compound, symmetry, theory, result
Rh6 Sb1 W1, "P4/mmm, no. 123", r²SCAN, elastic constant (C11) 420 GPa; elastic constant (C12) 189 GPa; elastic constant (C13) 175 GPa; elastic constant (C33) 381 GPa; elastic constant (C44) 135 GPa; elastic constant (C66) 179 GPa
Ca1 In4 Y3, "R-3m, no. 166", r²SCAN, elastic constant (C11) 107 GPa; elastic constant (C12) 36.5 GPa; elastic constant (C13) 22.6 GPa; elastic constant (C33) 122 GPa; elastic constant (C44) 21.5 GPa; elastic constant (C14) -17.8 GPa
C6H5BrN2O, P21/c, r2SCAN+rVV10, elastic constant (C44) 3.5 GPa; elastic constant (C55) 9.1 GPa; elastic constant (C66) 1.2 GPa; elastic constant (C15) -8.3 GPa; elastic constant (C25) -0.2 GPa; elastic constant (C35) -4.8 GPa
B1 F1 O3 Pb2, "P63/m, no. 176", r²SCAN, elastic constant (C11) 69.3 GPa; elastic constant (C12) 23.3 GPa; elastic constant (C13) 18.1 GPa; elastic constant (C33) 47.5 GPa; elastic constant (C44) 16.0 GPa
LiFeGe2O6, C2/c, r2SCAN+U, elastic constant (C11) 191 GPa; elastic constant (C12) 65.6 GPa; elastic constant (C13) 42.7 GPa; elastic constant (C22) 176 GPa; elastic constant (C23) 76.4 GPa; elastic constant (C33) 200 GPa
B1 Ru3, "Cmcm, no. 63", r²SCAN, elastic constant (C44) 12.4 GPa; elastic constant (C55) 176 GPa; elastic constant (C66) 184 GPa
As4 Hf1 Pd4 Ti1 Zr1, "Pm, no. 6", r²SCAN, elastic constant (C11) 183 GPa; elastic constant (C12) 107 GPa; elastic constant (C13) 90.8 GPa; elastic constant (C22) 196 GPa; elastic constant (C23) 110 GPa; elastic constant (C33) 249 GPa
Ti6BiSb, Amm2, r²SCAN, elastic constant (C11) 206 GPa; elastic constant (C12) 84.5 GPa; elastic constant (C13) 51.2 GPa; elastic constant (C22) 171 GPa; elastic constant (C23) 78.5 GPa; elastic constant (C33) 184 GPa
Cu2V3(P5TeO20)(PO4), P1, r2SCAN+U, elastic constant (C24) 4.7 GPa; elastic constant (C25) 24.3 GPa; elastic constant (C26) 1.2 GPa; elastic constant (C34) -1.4 GPa; elastic constant (C35) 31.2 GPa; elastic constant (C36) 1.0 GPa
TeSO5, P-1, r2SCAN+rVV10, elastic constant (C44) 33.5 GPa; elastic constant (C55) 33.6 GPa; elastic constant (C66) 23.8 GPa; elastic constant (C14) -1.3 GPa; elastic constant (C15) -8.5 GPa; elastic constant (C16) -5.0 GPa
C15H9ClO, "P21, no. 4", r2SCAN+rVV10, elastic constant (C44) 10.8 GPa; elastic constant (C55) 4.8 GPa; elastic constant (C66) 4.2 GPa; elastic constant (C15) -0.3 GPa; elastic constant (C25) 1.4 GPa; elastic constant (C35) 4.0 GPa
F8 Sb1 Y1, "P21/m, no. 11", r²SCAN, elastic constant (C44) 19.4 GPa; elastic constant (C55) 26.2 GPa; elastic constant (C66) 24.6 GPa; elastic constant (C15) 1.5 GPa; elastic constant (C25) 0.3 GPa; elastic constant (C35) 3.5 GPa
Ca1 Rh2 Zn4, "P42/mnm, no. 136", r²SCAN, elastic constant (C11) 115 GPa; elastic constant (C12) 86.2 GPa; elastic constant (C13) 92.6 GPa; elastic constant (C33) 166 GPa; elastic constant (C44) 25.6 GPa; elastic constant (C66) 32.2 GPa
Br2 Cl4 Se1 Tl2, "I4/m, no. 87", r2SCAN+rVV10, elastic constant (C16) -0.4 GPa
C10H6BrNO2, "P-1, no. 2", r2SCAN+rVV10, elastic constant (C11) 16.2 GPa; elastic constant (C12) 9.0 GPa; elastic constant (C13) 4.9 GPa; elastic constant (C22) 26.0 GPa; elastic constant (C23) 13.7 GPa; elastic constant (C33) 32.0 GPa
As3 Li1 O12 Zr2, "R-3c, no. 167", r²SCAN, elastic constant (C11) 161 GPa; elastic constant (C12) 74.9 GPa; elastic constant (C13) 36.0 GPa; elastic constant (C33) 84.8 GPa; elastic constant (C44) 30.3 GPa; elastic constant (C14) -6.3 GPa
In3 Mg7, "C2/m, no. 12", r²SCAN, elastic constant (C46) 0.4 GPa
As2 La6 Sb3 Te1, "C2/m, no. 12", r2SCAN+rVV10, elastic constant (C11) 144 GPa; elastic constant (C12) 20.8 GPa; elastic constant (C13) 24.2 GPa; elastic constant (C22) 109 GPa; elastic constant (C23) 58.8 GPa; elastic constant (C33) 105 GPa
As1 Au1 O3, "C2/m, no. 12", r²SCAN, elastic constant (C44) 11.4 GPa; elastic constant (C55) 25.6 GPa; elastic constant (C66) 57.2 GPa; elastic constant (C15) 6.3 GPa; elastic constant (C25) 1.1 GPa; elastic constant (C35) 28.1 GPa
NiWO4, C2/m, r2SCAN+U, elastic constant (C11) 213 GPa; elastic constant (C12) 115 GPa; elastic constant (C13) 110 GPa; elastic constant (C22) 203 GPa; elastic constant (C23) 104 GPa; elastic constant (C33) 246 GPa
Sm(HCO2)3, "R3m, no. 160", r²SCAN, elastic constant (C11) 144 GPa; elastic constant (C12) 75.6 GPa; elastic constant (C13) 55.3 GPa; elastic constant (C33) 136 GPa; elastic constant (C44) 35.2 GPa; elastic constant (C14) -9.1 GPa
F5 Ga1 Zr1, "P21/c, no. 14", r²SCAN, elastic constant (C46) -18.7 GPa
K3Gd(C2O4)3·3H2O, "P-1, no. 2", r2SCAN+rVV10, elastic constant (C11) 49.2 GPa; elastic constant (C12) 26.9 GPa; elastic constant (C13) 26.2 GPa; elastic constant (C22) 42.8 GPa; elastic constant (C23) 29.9 GPa; elastic constant (C33) 45.3 GPa
Al2 Mn1 S1 Se3, "P1, no. 1", r²SCAN, elastic constant (C24) 2.4 GPa; elastic constant (C25) 0.2 GPa; elastic constant (C26) -0.2 GPa; elastic constant (C34) 2.5 GPa; elastic constant (C35) -2.5 GPa; elastic constant (C36) 0.5 GPa
Ir1 La2 Sn3, "Cm, no. 8", r²SCAN, elastic constant (C11) 102 GPa; elastic constant (C12) 56.4 GPa; elastic constant (C13) 36.1 GPa; elastic constant (C22) 132 GPa; elastic constant (C23) 59.8 GPa; elastic constant (C33) 113 GPa
Ba2 S4 Sr1 Y1, "P2/m, no. 10", r2SCAN+rVV10, elastic constant (C46) 17.5 GPa
B2 Cu2 S1 Se3, "C2, no. 5", r²SCAN, elastic constant (C11) 177 GPa; elastic constant (C12) 78.2 GPa; elastic constant (C13) 54.4 GPa; elastic constant (C22) 161 GPa; elastic constant (C23) 75.7 GPa; elastic constant (C33) 174 GPa
Bi10 Mo3 O24, "C2, no. 5", r²SCAN, elastic constant (C46) 2.9 GPa
BaCrThN4, P21/m, r²SCAN, elastic constant (C46) -5.5 GPa
Al5 Mg1 Sc2, "Amm2, no. 38", r²SCAN, elastic constant (C44) 47.8 GPa; elastic constant (C55) 64.8 GPa; elastic constant (C66) 75.7 GPa
Gd2 O14 S2 Te2 Zn1, "P-1, no. 2", r²SCAN, elastic constant (C45) 4.7 GPa; elastic constant (C46) -3.4 GPa; elastic constant (C56) 8.1 GPa
Ca3 In3 Ni1 Si2, "P-62m, no. 189", r²SCAN, elastic constant (C11) 116 GPa; elastic constant (C12) 28.7 GPa; elastic constant (C13) 45.4 GPa; elastic constant (C33) 100 GPa; elastic constant (C44) 56.6 GPa